DFT results

| Crystal | Symmetry | Method | Remark | Result |
|---|---|---|---|---|
| HgCd2Te3 | Cc | r²SCAN with spin–orbit coupling | The undoped crystal's own electrons and holes change the coefficient by 10 μV/K or more up to 10¹⁸ per cm³ at 600 K and up to 10¹⁹ at 900 K, and the second set's often at heavier doping and lower temperature too. Those values, of which some even have their sign reversed, hang on the gap, and on giving electrons and holes the same relaxation time. r2SCAN usually makes a gap too narrow. HSE06 gives these bands a gap of 0.72 eV | intrinsic Seebeck coefficient at 300 K -507 μV/K; intrinsic Seebeck coefficient at 600 K -247 μV/K; intrinsic Seebeck coefficient at 900 K -164 μV/K |
| BiAgO2 | P21/m, monoclinic | r²SCAN with spin–orbit coupling | - | Seebeck coefficient along the maximum-conductivity direction at zero doping and T = 900 K -441 μV/K; undoped Seebeck coefficient along the second-best conducting direction at 900 K -282 μV/K; S (undoped, third-best conducting axis, 900 K) -527 μV/K |
| CaBaSi | Pnma, orthorhombic | r²SCAN with spin–orbit coupling | The undoped crystal's own electrons and holes change the coefficient by 10 μV/K or more up to 10¹⁹ per cm³ at 600 K and up to 10²⁰ at 900 K, and the second set's often at heavier doping and lower temperature too. Those values, of which some even have their sign reversed, hang on the gap, and on giving electrons and holes the same relaxation time. r2SCAN usually makes a gap too narrow. HSE06 gives these bands a gap of 0.68 eV | Seebeck tensor component Saa at 300 K without doping -208 μV/K; Seebeck tensor component Saa at 600 K without doping -75 μV/K; intrinsic Sbb(300 K) -339 μV/K; intrinsic Sbb(600 K) -233 μV/K; intrinsic Sbb(900 K) -191 μV/K |
| Bi2Sr4O | P21/m, monoclinic | HSE06 with spin–orbit coupling | - | Seebeck coefficient along the maximum-conductivity direction at zero doping and T = 300 K -58 μV/K; Seebeck coefficient along the maximum-conductivity direction at zero doping and T = 600 K -111 μV/K; Seebeck coefficient along the maximum-conductivity direction at zero doping and T = 900 K -142 μV/K; undoped Seebeck coefficient along the second-best conducting direction at 300 K -208 μV/K; undoped Seebeck coefficient along the second-best conducting direction at 600 K -170 μV/K; undoped Seebeck coefficient along the second-best conducting direction at 900 K -148 μV/K |
| Ag2BO2F | Cmcm, orthorhombic | r²SCAN with spin–orbit coupling | - | Seebeck tensor component Saa at 900 K without doping -599 μV/K; intrinsic Sbb(900 K) -521 μV/K; undoped thermopower at 900 K with ∇T along c -278 μV/K |
| HgAg2GeTeS3 | Cm, monoclinic | r²SCAN with spin–orbit coupling | The undoped crystal's own electrons and holes change the coefficient by 10 μV/K or more up to 10¹⁸ per cm³ at 300 K, up to 10¹⁹ at 600 K and up to 10²⁰ at 900 K, and the second set's often at heavier doping and lower temperature too. Those values, of which some even have their sign reversed, hang on the gap, and on giving electrons and holes the same relaxation time. r2SCAN usually makes a gap too narrow. HSE06 gives these bands a gap of 0.80 eV | Seebeck coefficient along the maximum-conductivity direction at zero doping and T = 300 K -129 μV/K; Seebeck coefficient along the maximum-conductivity direction at zero doping and T = 600 K -21 μV/K; Seebeck coefficient along the maximum-conductivity direction at zero doping and T = 900 K 3 μV/K; undoped Seebeck coefficient along the second-best conducting direction at 300 K -367 μV/K; undoped Seebeck coefficient along the second-best conducting direction at 600 K -204 μV/K; undoped Seebeck coefficient along the second-best conducting direction at 900 K -169 μV/K |
| CdYbNa2Sb2 | Pmc21, orthorhombic | r²SCAN with spin–orbit coupling | The undoped crystal's own electrons and holes change the coefficient by 10 μV/K or more up to 10²¹ per cm³ at 300 K, up to 10²¹ at 600 K and up to 10²¹ at 900 K, and the second set's often at heavier doping and lower temperature too. Those values, of which some even have their sign reversed, hang on the overlap, and on giving electrons and holes the same relaxation time. r2SCAN can close a real gap. HSE06 gives these bands a gap of 0.68 eV; The holes are so heavy that they may hop rather than move in bands, which the calculation assumes | Seebeck tensor component Saa at 300 K without doping -131 μV/K; Seebeck tensor component Saa at 600 K without doping -119 μV/K; Seebeck tensor component Saa at 900 K without doping -115 μV/K; intrinsic Sbb(300 K) -112 μV/K; intrinsic Sbb(600 K) -115 μV/K; intrinsic Sbb(900 K) -118 μV/K |
| WMo2Se4S2 | P3m1 | r²SCAN with spin–orbit coupling | The undoped crystal's own electrons and holes change the coefficient by 10 μV/K or more up to 10¹⁹ per cm³ at 900 K, and the second set's often at heavier doping and lower temperature too. Those values hang on the gap, and on giving electrons and holes the same relaxation time. r2SCAN usually makes a gap too narrow. HSE06 gives these bands a gap of 1.13 eV | intrinsic Seebeck coefficient at 600 K -308 μV/K; intrinsic Seebeck coefficient at 900 K -214 μV/K |
| Y4C7 | P21/c, monoclinic | r²SCAN with spin–orbit coupling | The undoped crystal's own electrons and holes change the coefficient by 10 μV/K or more up to 10¹⁹ per cm³ at 900 K, and the second set's often at heavier doping and lower temperature too. Those values hang on the gap, and on giving electrons and holes the same relaxation time. r2SCAN usually makes a gap too narrow. HSE06 gives these bands a gap of 1.19 eV | Seebeck coefficient along the maximum-conductivity direction at zero doping and T = 600 K -236 μV/K; Seebeck coefficient along the maximum-conductivity direction at zero doping and T = 900 K -175 μV/K; undoped Seebeck coefficient along the second-best conducting direction at 600 K 307 μV/K; undoped Seebeck coefficient along the second-best conducting direction at 900 K 93 μV/K; S (undoped, third-best conducting axis, 600 K) 67 μV/K |
| ScCuCaSeS2 | Cmcm, orthorhombic | HSE06 with spin–orbit coupling | - | intrinsic Seebeck coefficient at 900 K -7 μV/K |
| MoWS4 | Cmm2, orthorhombic | r²SCAN with spin–orbit coupling | The undoped crystal's own electrons and holes change the coefficient by 10 μV/K or more up to 10¹⁸ per cm³ at 900 K, and the second set's often at heavier doping and lower temperature too. Those values hang on the gap, and on giving electrons and holes the same relaxation time. r2SCAN usually makes a gap too narrow. HSE06 gives these bands a gap of 1.49 eV | intrinsic Seebeck coefficient at 600 K -52 μV/K; intrinsic Seebeck coefficient at 900 K -32 μV/K |
| Pt2BaP3 | P21/c, monoclinic | r²SCAN with spin–orbit coupling | The undoped crystal's own electrons and holes change the coefficient by 10 μV/K or more up to 10¹⁸ per cm³ at 300 K, up to 10²⁰ at 600 K and up to 10²⁰ at 900 K, and the second set's often at heavier doping and lower temperature too. Those values hang on the gap, and on giving electrons and holes the same relaxation time. r2SCAN usually makes a gap too narrow. HSE06 gives these bands a gap of 0.46 eV | intrinsic Seebeck coefficient at 300 K 61 μV/K; intrinsic Seebeck coefficient at 600 K 33 μV/K; intrinsic Seebeck coefficient at 900 K 11 μV/K |
| GaSr2GeN | P21/m, monoclinic | HSE06 with spin–orbit coupling | - | intrinsic Seebeck coefficient at 300 K 414 μV/K; intrinsic Seebeck coefficient at 600 K 226 μV/K; intrinsic Seebeck coefficient at 900 K 168 μV/K |
| ZnIn2Se4 | I-4 | r²SCAN with spin–orbit coupling | - | Seebeck tensor component Saa at 900 K without doping -536 μV/K; undoped thermopower at 900 K with ∇T along c -503 μV/K |
| Au3Rb3Sb2 | R-3m, rhombohedral | r²SCAN with spin–orbit coupling | The undoped crystal's own electrons and holes change the coefficient by 10 μV/K or more up to 10¹⁸ per cm³ at 900 K, and the second set's often at heavier doping and lower temperature too. Those values hang on the gap, and on giving electrons and holes the same relaxation time. r2SCAN usually makes a gap too narrow. HSE06 gives these bands a gap of 1.46 eV | Seebeck tensor component Saa at 900 K without doping -475 μV/K; undoped thermopower at 900 K with ∇T along c 312 μV/K |
| Hg2SnSiAs4 | I-4 | r²SCAN with spin–orbit coupling | The undoped crystal's own electrons and holes change the coefficient by 10 μV/K or more up to 10¹⁹ per cm³ at 300 K, up to 10²⁰ at 600 K and up to 10²⁰ at 900 K, and the second set's often at heavier doping and lower temperature too. Those values, of which some even have their sign reversed, hang on the gap, and on giving electrons and holes the same relaxation time. r2SCAN usually makes a gap too narrow | intrinsic Seebeck coefficient at 300 K -57 μV/K; intrinsic Seebeck coefficient at 600 K -43 μV/K; intrinsic Seebeck coefficient at 900 K -38 μV/K |
| spinel ZnY2Se4 | - | HSE06 with spin–orbit coupling | - | intrinsic Seebeck coefficient at 600 K -391 μV/K; intrinsic Seebeck coefficient at 900 K -269 μV/K |
| B2CS | I-42d, tetragonal | r²SCAN with spin–orbit coupling | - | intrinsic Seebeck coefficient at 900 K -25 μV/K |
| Ag2HgGeS4 | Pc | r²SCAN with spin–orbit coupling | The undoped crystal's own electrons and holes change the coefficient by 10 μV/K or more up to 10¹⁹ per cm³ at 900 K, and the second set's often at heavier doping and lower temperature too. Those values hang on the gap, and on giving electrons and holes the same relaxation time. r2SCAN usually makes a gap too narrow. HSE06 gives these bands a gap of 1.54 eV | Seebeck coefficient along the maximum-conductivity direction at zero doping and T = 600 K -606 μV/K; Seebeck coefficient along the maximum-conductivity direction at zero doping and T = 900 K -408 μV/K; undoped Seebeck coefficient along the second-best conducting direction at 600 K -591 μV/K; undoped Seebeck coefficient along the second-best conducting direction at 900 K -406 μV/K; S (undoped, third-best conducting axis, 600 K) -594 μV/K; S (undoped, third-best conducting axis, 900 K) -410 μV/K |
| La3NS3 | Pnma, orthorhombic | r²SCAN with spin–orbit coupling | - | intrinsic Seebeck coefficient at 900 K -756 μV/K |
| BiSr4NTe | I4mm, tetragonal | r²SCAN with spin–orbit coupling | The undoped crystal's own electrons and holes change the coefficient by 10 μV/K or more up to 10¹⁸ per cm³ at 900 K, and the second set's often at heavier doping and lower temperature too. Those values hang on the gap, and on giving electrons and holes the same relaxation time. r2SCAN usually makes a gap too narrow. HSE06 gives these bands a gap of 0.94 eV | Seebeck tensor component Saa at 600 K without doping -213 μV/K; Seebeck tensor component Saa at 900 K without doping -168 μV/K; undoped thermopower at 900 K with ∇T along c 1 μV/K |
| CdIn2SnAs4 | I-42m | r²SCAN with spin–orbit coupling | The undoped crystal's own electrons and holes change the coefficient by 10 μV/K or more up to 10¹⁹ per cm³ at 300 K, up to 10¹⁹ at 600 K and up to 10²⁰ at 900 K, and the second set's often at heavier doping and lower temperature too. Those values, of which some even have their sign reversed, hang on the gap, and on giving electrons and holes the same relaxation time. r2SCAN usually makes a gap too narrow. HSE06 gives these bands a gap of 0.30 eV | Seebeck tensor component Saa at 300 K without doping -74 μV/K; Seebeck tensor component Saa at 600 K without doping -69 μV/K; Seebeck tensor component Saa at 900 K without doping -63 μV/K; undoped thermopower at 300 K with ∇T along c -78 μV/K; undoped thermopower at 600 K with ∇T along c -67 μV/K; undoped thermopower at 900 K with ∇T along c -61 μV/K |
| InP3 | R-3m | r²SCAN with spin–orbit coupling | The undoped crystal's own electrons and holes change the coefficient by 10 μV/K or more up to 10²¹ per cm³ at 300 K, up to 10²¹ at 600 K and up to 10²¹ at 900 K, and the second set's often at heavier doping and lower temperature too. Those values hang on the overlap, and on giving electrons and holes the same relaxation time. r2SCAN can close a real gap. HSE06 gives these bands no gap | intrinsic Seebeck coefficient at 300 K 13 μV/K; intrinsic Seebeck coefficient at 600 K 23 μV/K; intrinsic Seebeck coefficient at 900 K 27 μV/K |
| CuSi2P3 | Cc, monoclinic | r²SCAN with spin–orbit coupling | The undoped crystal's own electrons and holes change the coefficient by 10 μV/K or more up to 10¹⁸ per cm³ at 600 K and up to 10¹⁹ at 900 K, and the second set's often at heavier doping and lower temperature too. Those values, of which some even have their sign reversed, hang on the gap, and on giving electrons and holes the same relaxation time. r2SCAN usually makes a gap too narrow. HSE06 gives these bands a gap of 0.98 eV | Seebeck coefficient along the maximum-conductivity direction at zero doping and T = 300 K -157 μV/K; Seebeck coefficient along the maximum-conductivity direction at zero doping and T = 600 K -78 μV/K; Seebeck coefficient along the maximum-conductivity direction at zero doping and T = 900 K -58 μV/K; undoped Seebeck coefficient along the second-best conducting direction at 300 K -887 μV/K; undoped Seebeck coefficient along the second-best conducting direction at 600 K -495 μV/K; undoped Seebeck coefficient along the second-best conducting direction at 900 K 8 μV/K |
| RhScMgO4 | Imma, orthorhombic | r²SCAN with spin–orbit coupling | - | intrinsic Seebeck coefficient at 900 K -468 μV/K |
| GaMgTm | P-62m, hexagonal | r²SCAN with spin–orbit coupling | The undoped crystal's own electrons and holes change the coefficient by 10 μV/K or more up to 10²⁰ per cm³ at 300 K, up to 10²¹ at 600 K and up to 10²¹ at 900 K, and the second set's often at heavier doping and lower temperature too. Those values, of which some even have their sign reversed, hang on the overlap, and on giving electrons and holes the same relaxation time. r2SCAN can close a real gap. In the DFT code and without spin-orbit coupling, HSE06 gives these bands no gap | Seebeck tensor component Saa at 300 K without doping -10 μV/K; Seebeck tensor component Saa at 600 K without doping -26 μV/K; Seebeck tensor component Saa at 900 K without doping -37 μV/K; undoped thermopower at 300 K with ∇T along c -24 μV/K; undoped thermopower at 600 K with ∇T along c -41 μV/K; undoped thermopower at 900 K with ∇T along c -39 μV/K |
| Ti3Ni4Bi2Sb2 | I-42m | HSE06 with spin–orbit coupling | - | Seebeck tensor component Saa at 300 K without doping 636 μV/K; Seebeck tensor component Saa at 600 K without doping 249 μV/K; Seebeck tensor component Saa at 900 K without doping 100 μV/K; undoped thermopower at 300 K with ∇T along c -1161 μV/K; undoped thermopower at 600 K with ∇T along c -655 μV/K; undoped thermopower at 900 K with ∇T along c -419 μV/K |
| Ge2TeS | P21/m, monoclinic | HSE06 with spin–orbit coupling | - | Seebeck coefficient along the maximum-conductivity direction at zero doping and T = 600 K 170 μV/K; Seebeck coefficient along the maximum-conductivity direction at zero doping and T = 900 K 182 μV/K; undoped Seebeck coefficient along the second-best conducting direction at 600 K 442 μV/K; undoped Seebeck coefficient along the second-best conducting direction at 900 K 197 μV/K |
| Cu2CaSi2 | I4/mmm, tetragonal | r²SCAN with spin–orbit coupling | The undoped crystal's own electrons and holes change the coefficient by 10 μV/K or more up to 10²¹ per cm³ at 300 K, up to 10²¹ at 600 K and up to 10²¹ at 900 K, and the second set's often at heavier doping and lower temperature too. Those values hang on the overlap, and on giving electrons and holes the same relaxation time. r2SCAN can close a real gap | Seebeck tensor component Saa at 300 K without doping 0 μV/K; Seebeck tensor component Saa at 600 K without doping 0 μV/K; Seebeck tensor component Saa at 900 K without doping 0 μV/K; undoped thermopower at 300 K with ∇T along c 4 μV/K; undoped thermopower at 600 K with ∇T along c 7 μV/K; undoped thermopower at 900 K with ∇T along c 10 μV/K |
| La4N2Te2Se | C2/m, monoclinic | r²SCAN with spin–orbit coupling | The undoped crystal's own electrons and holes change the coefficient by 10 μV/K or more up to 10¹⁸ per cm³ at 900 K, and the second set's often at heavier doping and lower temperature too. Those values hang on the gap, and on giving electrons and holes the same relaxation time. r2SCAN usually makes a gap too narrow. HSE06 gives these bands a gap of 1.21 eV | intrinsic Seebeck coefficient at 600 K 49 μV/K; intrinsic Seebeck coefficient at 900 K -8 μV/K |
| AgYSrSe2S | Cmcm, orthorhombic | r²SCAN with spin–orbit coupling | - | intrinsic Seebeck coefficient at 900 K -234 μV/K |
| TaAs2 | C2/m | r²SCAN with spin–orbit coupling | The undoped crystal's own electrons and holes change the coefficient by 10 μV/K or more up to 10²⁰ per cm³ at 300 K, up to 10²⁰ at 600 K and up to 10²¹ at 900 K, and the second set's often at heavier doping and lower temperature too. Those values, of which some even have their sign reversed, hang on the overlap, and on giving electrons and holes the same relaxation time. r2SCAN can close a real gap. HSE06 gives these bands no gap | Seebeck coefficient along the maximum-conductivity direction at zero doping and T = 300 K -26 μV/K; Seebeck coefficient along the maximum-conductivity direction at zero doping and T = 600 K -50 μV/K; Seebeck coefficient along the maximum-conductivity direction at zero doping and T = 900 K -64 μV/K; undoped Seebeck coefficient along the second-best conducting direction at 300 K 8 μV/K; undoped Seebeck coefficient along the second-best conducting direction at 600 K -7 μV/K; undoped Seebeck coefficient along the second-best conducting direction at 900 K -16 μV/K |